{"formula": "Ca2GaPt2Sn3", "sg": "Cm, monoclinic", "case": "neutral Ga-on-Pt antisite defect (next to 3 Ca, 2 Ga and 4 Sn), 32-atom host supercell, chemical potentials taken from the elemental phases", "xc": "DFT (PBEsol)", "remark": "doubtful", "formation energy [eV]": 1.6}
{"formula": "LiPr2(CN2)2F3", "sg": "C2/c", "case": "at 300 K", "xc": "r2SCAN meta-GGA", "frequency below which heat is carried (50%) [cm-1]": 59, "frequency below which heat is carried (90%) [cm-1]": 129}
{"formula": "stannite-type CdCu2SiTe4", "case": "In substituting for Cd, growth conditions most conducive to defect formation", "xc": "r2SCAN+rVV10 with HSE06 band edges", "formation energy with Fermi level in mid gap [eV]": 0.67}
{"formula": "Sc5SnTe5", "sg": "C2/m, monoclinic", "xc": "r2SCAN+rVV10", "computed band gap [eV]": 0.0}
{"formula": "O4SnZr", "sg": "C2/c, monoclinic", "case": "for T = 300 K", "xc": "r2SCAN meta-GGA", "frequency below which heat is carried in 100 nm grains (50%) [cm-1]": 101, "frequency below which heat is carried in 100 nm grains (90%) [cm-1]": 331}
{"formula": "Au3Cu2Ge", "sg": "P4/mmm, tetragonal", "case": "(110) surface plane, 8.8-Å-thick slab", "xc": "r2SCAN meta-GGA", "mean distance to the nearest neighbour [Å]": 2.655, "distance between the film's outermost nuclei [Å]": 6.860, "shortest distance between two atoms [Å]": 2.597}
{"formula": "ScRh3B", "sg": "Pm-3m", "xc": "r2SCAN meta-GGA", "formation energy [eV/atom]": -0.8}
{"formula": "AgBiIn4S8", "sg": "R3m", "case": "holes", "xc": "HSE06+SOC", "Seebeck coefficient at 900 K (doping 1e+18 per cm³) [μV/K]": -193, "Seebeck coefficient at 900 K (doping 1e+19 per cm³) [μV/K]": 382, "Seebeck coefficient at 900 K (doping 1e+20 per cm³) [μV/K]": 329, "Seebeck coefficient at 900 K (doping 1e+21 per cm³) [μV/K]": 123}